We ran r2SCAN meta-GGA on Au2LaP2Sr (space group No. 164) (-3.6% uniaxial strain along [11-20], other dimensions held) and found that its frequency of the lowest Γ-point optical mode (negative values denote imaginary frequencies) is 62.90 cm⁻¹.

We ran r2SCAN meta-GGA on InNaO2 (space group No. 160) and found that its a is 3.219 angstrom, its lattice parameter c is 16.98 angstrom, its calculated density is 5.554 g/cm³ and its mean NN distance is 2.260 angstrom.

We ran r2SCAN meta-GGA on FeCo (space group Imma) and found that its nearest-neighbour Fe–Co distance is 2.44 angstrom.

We ran r2SCAN meta-GGA on AgAu4Mg2Y (space group No. 166) and found that its silver electric field gradient (EFG) asymmetry parameter is 0.00.

We ran r2SCAN+U on Na2O7Ti3 (space group No. 11) (temperature: 300) and found that its lattice thermal conductivity along the most conductive direction at 300 K (BTE, r2SCAN+U) is 2.95 W/mK, its r2SCAN+U BTE mean phonon thermal conductivity at 300 K neglecting phonon-isotope scattering is 2.22 W/mK, its four-phonon contribution to the total scattering rate of heat-carrying phonons at 300 K (BTE, r2SCAN+U) is 19.3 %, its thermal-conductivity-weighted median phonon mean free path Λ50 at 300 K (Boltzmann transport, r2SCAN with Hubbard U) is 9.1 nm, its κL along a at 300 K (BTE, r2SCAN+U) is 2.39 W/mK and its lattice thermal conductivity along the b axis at 300 K (BTE, r2SCAN+U) is 2.95 W/mK.

When InSb3Sn2 (space group No. 139) is calculated with r2SCAN+rVV10, the K0 is 60 GPa.

We ran r2SCAN meta-GGA on Pd8AlSi2 (space group C2/m) (remark: metallic, and in good metals electrons carry most of the heat) and found that its Pugh ratio (K/G) is 4.31, its speed of sound (longitudinal) is 4.79 km/s, its transverse elastic wave velocity vt is 2.02 km/s, its mean sound velocity vm is 2.28 km/s, its Debye temperature is 279 K and its theoretical minimum κL is 0.83 W/mK.

When the (101) surface of ScFeB2 (space group Pnma) (no spin) is calculated with r2SCAN meta-GGA, the work function is 2.68 eV.

We ran r2SCAN+rVV10 on C18H18Cl2N2O2 (space group No. 2) (-3% biaxial strain in the (010) plane) and found that its harmonic mean of the directional hole effective masses is 2.946 mₑ, its ΔE vs. the undeformed cell is 1.259 meV/atom and its mean in-plane normal stress in the tension-positive convention is -0.791 GPa.

When FeMn3Mo2 (space group No. 194) is calculated with r2SCAN meta-GGA, the magnetic polarization J is 0.11 T and the Fermi-level spin polarization is -16 %.

We ran r2SCAN meta-GGA on C4CoHgN4Se4 (space group No. 82) and found that its shear modulus G is 4.2 GPa, its Young's modulus is 10.9 GPa, its Poisson's ratio ν is 0.31, its calculated density is 3.65 g/cm³, its bulk modulus is 8.1 GPa and its universal anisotropy index (5G_V/GR + KV/KR − 6) is 2.1.

When C6CrK3N6 (space group No. 14) is calculated with r2SCAN shifted to the HSE06 gap, the direct-transition absorption onset at α = 1 × 10⁴ cm⁻¹ is 5.44 eV, the calculated blueshift of the absorption onset from the bandgap is 0.81 eV, the direct-transition absorption onset at α = 10 × 10⁴ cm⁻¹ is 5.60 eV, the direct-transition absorption coefficient α(589 nm) is 0.00 per μm and the η_max of an ideal 0.5 μm thick solar cell (direct transitions only) is 0.0 %.

We ran PET-OMat-S (machine-learned potential) on AgMnZnAsTe4 (space group I-4) and found that its modulus of rigidity (Hill average) is 6.67 GPa, its E_VRH is 18.92 GPa, its elastic stiffness coefficient c11 is 50.62 GPa, its elastic stiffness coefficient c12 is 33.14 GPa, its elastic stiffness coefficient c13 is 32.60 GPa and its elastic stiffness coefficient c33 is 48.75 GPa.

When CsCuO2 (space group No. 63) is calculated with HSE06 hybrid DFT, the calculated smallest direct band-gap energy Eg,dir is 3.34 eV, the calculated band gap including spin-orbit coupling is 3.07 eV, the calculated density is 4.29 g/cm³ and the energy above the convex hull of competing phases is -32 meV/atom.

We ran r2SCAN meta-GGA on LaMgO6RuSr (space group No. 7) (at 600 K) and found that its a-axis phonon thermal conductivity κph is 2.0 W/mK, its κL along b is 1.8 W/mK and its lattice thermal conductivity along the c axis is 2.1 W/mK.

We ran r2SCAN meta-GGA on AlGaTa4 (space group No. 124) and found that its Vzz at the Ta nucleus is -10.1 ×10²¹ V/m², its tantalum electric field gradient (EFG) asymmetry parameter is 0.56, its absolute value of eQV_zz/h at the tantalum nucleus is 777 MHz, its highest Ta NQR frequency is 161 MHz, its Vzz at the Ga nucleus is 6.74 ×10²¹ V/m² and its gallium electric field gradient (EFG) asymmetry parameter is 0.00.